Compound & Space group & System & Functional & Remark & Result & experiment \\
\hline
La2Co2Zn2C & C2/m, monoclinic & - & DFT (r2SCAN) & The state that began with all its spins parallel has lost its moments, and lies 21 meV per spin above this order in r2SCAN, which is far less than parallel spins do in the model. So its spins don't follow the model, and none of these values can be relied on & mean field temperature 340 K; magnon bandwidth 252 meV; fastest magnon speed 95 km/s & - \\
Nb18P3O50 & P1, triclinic & - & DFT (r2SCAN) & - & states at the Fermi level 0.13 per eV per atom & - \\
TlH2AsO4 & Fdd2 & - & DFT (r2SCAN) & - & field gradient Vzz (Tl) 5.39 ×10²¹ V/m²; field gradient's asymmetry (Tl) 0.38; field gradient Vzz (H) 2.05 ×10²¹ V/m²; field gradient's asymmetry (H) 0.15; quadrupole coupling size (H) 0.142 MHz; highest NQR line (H) 0.112 MHz & - \\
Y2ZrO5 & Pnma, orthorhombic & electron carriers & HSE06 + spin-orbit coupling & - & Seebeck coefficient at 600 K (doping 1e+18 per cm³) -547 μV/K; Seebeck coefficient at 600 K (doping 1e+19 per cm³) -350 μV/K; Seebeck coefficient at 600 K (doping 1e+20 per cm³) -167 μV/K; Seebeck coefficient at 600 K (doping 1e+21 per cm³) -46 μV/K & - \\
Hg3Te2Cl2 & I213, cubic & - & r²SCAN+rVV10 & - & electron density of states mass 1.4 m_e; effective density of conduction states at 300 K 4.4e+19 per cm³; distance to the next conduction band 0.00 eV; hole mass 2.2 m_e; hole density of states mass 8.9 m_e; effective density of valence states at 300 K 6.7e+20 per cm³ & - \\
HfTiCu & P4/mmm, tetragonal & - & BEEF-vdW & doubtful: the average over energy may be far from the value at the Fermi level itself, and can even change the other way & density of states within about 0.2 eV of the Fermi level 0.606 states/eV per atom & - \\
TiP2O6F2 & P-3, trigonal & - & r²SCAN+rVV10 & - & gap slope with pressure 56.6 meV/GPa; calculated gap slope with log volume -1.61 eV; calculated least direct gap slope with log volume -1.19 eV; hydrostatic bulk modulus 28.5 GPa & - \\
V3Mo2Cr2 & C2/m, monoclinic & - & r²SCAN + spin-orbit coupling & - & orbital moments (spins along [−0.04 0 1], Mo) -0.002 μB & - \\
Cu2B2SeS3 & C2, monoclinic & - & DFT (r2SCAN) & - & strongest Raman line 352 cm-1; strongest Raman line percent of area 12; strongest Raman line efficiency 360 ×10⁻⁹ per cm per sr; total Raman efficiency 3000 ×10⁻⁹ per cm per sr; mean electronic permittivity 8.08 & - \\
CuPO4 & Pnma, orthorhombic & - & DFT (r2SCAN) & - & electron mass (along b) 0.22 m_e; electron mass (along a) 1.2 m_e; electron mass (along c) 7.4 m_e & - \\
NbIrGe & Pnma, orthorhombic & - & Eliashberg theory (on r²SCAN's linear response, with PBEsol's spin-orbit correction) & - & Sommerfeld coefficient γ in r2SCAN, with any correction for spin-orbit coupling 1.59 mJ/(mol K²); superconducting temperature by anisotropic Eliashberg theory in r2SCAN, with any correction for spin-orbit coupling 0.0 K; electron-phonon coupling λ 0.173; superconducting temperature by isotropic Eliashberg theory in r2SCAN, with any correction for spin-orbit coupling 0.0 K; product of λ and the phonons' mean square energy in r2SCAN, with any correction for spin-orbit coupling 57 meV²; logarithmic mean energy of the phonons that couple 15.5 meV & - \\
ScVTe2O8 & P21/c, monoclinic & - & r²SCAN+rVV10 & - & shear modulus 34.7 GPa; Young's modulus 84.6 GPa; Poisson ratio 0.22; density 4.87 g/cm³; hydrostatic bulk modulus 46.8 GPa; universal anisotropy index 0.68 & density 4.742 g/cm³ (calculated from unit cell) \\
amorphous Si60H30C10 at 1.992 g/cm³ & - & - & r²SCAN+rVV10 & a learned potential made the glass; the alloy has partly unmixed & harmonic heat capacity (100 K) 0.349 J/(g K); harmonic heat capacity (150 K) 0.533 J/(g K); harmonic heat capacity (200 K) 0.673 J/(g K); harmonic heat capacity (250 K) 0.777 J/(g K); harmonic heat capacity (300 K) 0.854 J/(g K); harmonic heat capacity (400 K) 0.961 J/(g K) & - \\
Ho2SbO2 & I4/mmm, tetragonal & - & DFT (r2SCAN) & - & volume 19.2 Å³ per atom & - \\
alpha-CuAlCl4 & - & Mg(Al) defect, growth conditions most conducive to defect formation & r²SCAN with HSE06 band edges & further charges may be stable & formation energy with Fermi level in mid gap 0.14 eV & - \\
CuGeF5 & Immm & - & DFT (r2SCAN) & - & field gradient Vzz (Cu) -2.94 ×10²¹ V/m²; field gradient's asymmetry (Cu) 0.81; quadrupole coupling size (Cu) 15.7 MHz; highest NQR line (Cu) 8.65 MHz; field gradient Vzz (Ge) 12.8 ×10²¹ V/m²; field gradient's asymmetry (Ge) 0.21 & - \\
La6P5 & C2/m, monoclinic & - & DFT (r2SCAN) & - & largest atomic moment 0.03 μB; magnetisation 0.04 T; size of the spin polarisation at Fermi level 8 % & - \\
K2BaPaTe4 & P2/m, monoclinic & - & r²SCAN+rVV10 & - & mean electron mass 14.00 electron masses & - \\
K2YO6I & Fm-3m & - & vdW-DF-cx & - & energy of formation -1.85 eV per atom & - \\
IrCuO3 & C2/m, monoclinic & - & PBEsol+DMFT & - & largest lasting moment of a d shell in the paramagnet 0.900 μB; largest instantaneous moment of a d shell 0.985 μB & - \\
YWN2 & P-1, triclinic & carriers: electrons & hybrid DFT (HSE06) & - & least vertical distance from the electrons' band to the next, near its edge, in HSE06, up to 5 eV 0.08 eV & - \\
TiTa2O7 & Imma, orthorhombic & - & r²SCAN+rVV10 & - & calculated band gap 2.98 eV & - \\
C6H18N4O4 & P21/c, monoclinic & - & r²SCAN+rVV10 & - & elastic constant (C11) 55.3 GPa; elastic constant (C12) 11.6 GPa; elastic constant (C13) 14.5 GPa; elastic constant (C22) 19.0 GPa; elastic constant (C23) 13.5 GPa; elastic constant (C33) 20.2 GPa & - \\
LaRh2Zn9 & I41/amd, tetragonal & - & DFT (r2SCAN) & - & mean Bader charge (La) 1.49 e; mean Bader charge (Rh) -0.91 e; mean Bader charge (Zn) 0.04 e & - \\